DFT results

B₆NP₄As in P3m1, #156 by LDA (remark: doubtful: it includes the strain energy of another functional's geometry) → E_f -0.26 eV atom⁻¹
Fe15Ge8O36 in P-1 by r2SCAN+U → E_f -1.75 eV atom⁻¹
sodium tetratungstate (Na₂W₄O₁₃) in P1̄, #2 by r2SCAN → E_f -2.25 eV atom⁻¹
Bi₂Si₂O₇ in C2/m, #12 by PBEsol+D3(BJ) → E_f -2.22 eV atom⁻¹
SnCa₃Br₈ in R3̄m, #166 by r2SCAN+rVV10 → E_f -1.92 eV atom⁻¹
GaNi₄FeMnSi in P4mm, #99, (2,2) superlattice by PBEsol → E_f -0.32 eV atom⁻¹
Cu₃BiFr₂F₁₁ in Pm, #6 by r2SCAN+U → E_f -2.31 eV atom⁻¹
AgTl₂NaF₈ in I4̄m2, #119 by r2SCAN → E_f -2.04 eV atom⁻¹
SnCoNiS₄ in P2₁, #4 by r2SCAN+rVV10 → E_f -0.51 eV atom⁻¹
TaTiLuO₆ in P2₁/c, #14 by PBE0 → E_f -3.32 eV atom⁻¹
Sr3Nb2O7 in I4/mmm by r2SCAN → E_f -3.07 eV atom⁻¹
NbHfAlO₆ in P4₂nm, #102 by r2SCAN → E_f -3.27 eV atom⁻¹
Ca3Ga3TaSi2O14 in P321 by B3LYP → E_f -2.90 eV atom⁻¹
GaMn₃CaGe in P6̄m2, #187 by r2SCAN → E_f -0.27 eV atom⁻¹
Ga₄Mo₂Ti₃Hf₃ in C2/m, #12 by r2SCAN → E_f -0.44 eV atom⁻¹
Zn₂SeTe in P3m1, #156 by r2SCAN → E_f -0.67 eV atom⁻¹